Calculated properties

BiCaO$_2$Cl (P2$_1$/m, No. 11) by r2SCAN+rVV10 -> unit cell volume 194.0 Å³, number of atoms in the cell 10
Cu$_2$Pd$_8$Fe (C2/m, No. 12) by EAM (force field) -> unit cell volume (22 atoms) 308.6 Å³
NiPtFe$_3$Mn$_3$ (P4mm, No. 99) by DFT (r2SCAN) -> conventional cell volume 106.9 Å³, number of formula units Z 1
zircon-type LuPO4 (I41/amd) by DFT (r2SCAN) -> cell volume 275.0 Å³, number of formula units Z 4
Ti$_6$SbSe (Pm$\bar{3}$, No. 200) by DFT (PBE) -> volume of the conventional unit cell 135.0 Å³, number of atoms in the cell 8
CuSrAs (P4/nmm, No. 129) by SevenNet-l3i5 (machine-learned potential) -> unit cell volume 133.9 Å³, number of atoms in the cell 6
BiNa$_2$O$_2$Cl (P$\bar{1}$, No. 2) by HSE06+D3 -> cell volume V (Z = 2) 207.1 Å³
Ba2BiSbO6 (R-3) by PBEsol+U+D3(BJ) -> unit cell volume (hexagonal axes, Z = 3) 456.8 Å³
BiAgS$_2$ (Pnnm, No. 58) by r2SCAN+D4 -> conventional cell volume 187.3 Å³, number of atoms in the cell 8
GeSiO$_4$ (C222$_1$, No. 20) by SevenNet-l3i5 (machine-learned potential) -> cell volume 369.4 Å³, number of formula units Z 4
HfCr3C2N2 (R-3m) by hybrid DFT (HSE06) (remark: not the ground state; doubtful) -> unit cell volume (hexagonal axes) 239.2 Å³, number of formula units Z 3, volume per atom 9.967 Å³
BeZnSe$_2$ (Pmc2$_1$, No. 26) by r2SCANh -> unit cell volume 158.5 Å³, number of formula units Z 2
TaScCaBaO$_6$ (F$\bar{4}$3m, No. 216) by MACE-MPA-0 (machine-learned potential) -> volume of the unit cell (Z = 4) 552.1 Å³
PbGeHf$_2$O$_6$ (P4/mmm, No. 123) by SevenNet-l3i5 (machine-learned potential) -> volume of the conventional unit cell (Z = 1) 140.4 Å³
Li5CaYbBi3 (I4mm) by r2SCAN+rVV10 -> unit cell volume 456.6 Å³, number of atoms in the cell 20
Mo2WN (P63/mmc) by DFT (PBEsol) -> unit cell volume 103.7 Å³, number of formula units Z 2
Pt$_8$Ni$_8$B (I4/mmm, No. 139) by DFT (r2SCAN) -> conventional cell volume (Z = 2) 434.2 Å³
In2NSb (R3m) by DFT (PBEsol) -> unit-cell volume (hexagonal axes, 12 atoms) 280.6 Å³
Be$_2$NpSi$_2$ (P4/nmm, No. 129) by DFT (r2SCAN) -> volume of the conventional unit cell (Z = 2) 143.5 Å³
Sr2Ni6Sn (C2/m) by r2SCAN+rVV10 -> unit cell volume 296.8 Å³, number of atoms in the cell 18
IrCe$_7$Br$_{12}$ (R$\bar{3}$, No. 148) by r2SCAN+U -> unit cell volume (hexagonal axes) 2237 Å³, number of formula units Z 3
IrK$_2$Br$_5$ (P4/mmm, No. 123) by DFT (r2SCAN) -> unit cell volume 266.9 Å³, number of atoms in the cell 8
Ruddlesden-Popper CdRb$_2$Cl$_4$ by vdW-DF-cx -> unit cell volume 427.0 Å³, number of atoms in the cell 14, volume per atom 30.50 Å³
Ge$_4$SSe$_3$ (Cc, No. 9) by rev-vdW-DF2 -> conventional cell volume 729.0 Å³, number of formula units Z 4
Be$_2$MgN$_2$ (P$\bar{3}$m1, No. 164) by r2SCAN+rVV10 -> unit cell volume 37.70 Å³, number of atoms in the cell 5
FeCdC$_2$O$_6$ (R$\bar{3}$, No. 148) by SevenNet-0 (machine-learned potential) -> unit cell volume (hexagonal axes) 329.2 Å³, number of atoms in the cell 30
rocksalt ZnO (Fm$\bar{3}$m, No. 225) by DFT (LDA) -> unit cell volume (Z = 4) 74.36 Å³, volume per atom 9.294 Å³
RbCaCl3 (R-3c) by r2SCAN+rVV10 -> conventional cell volume (hexagonal axes) 889.8 Å³, number of formula units Z 6
CdZrF6 (P-31c) by DFT (r2SCAN) -> volume of the conventional unit cell (Z = 2) 253.2 Å³
MgP$_2$Cr$_2$O$_{10}$ (P1, No. 1) by PET-OMat-S (machine-learned potential) -> unit cell volume (15 atoms) 172.5 Å³, volume per atom 11.50 Å³
CoPt5Ni4 (P4/mmm) by DFT (r2SCAN) -> cell volume V (10 atoms) 131.7 Å³
SnHfO3 (Pm-3m) by MACE-MPA-0 (machine-learned potential) -> unit-cell volume (5 atoms) 71.07 Å³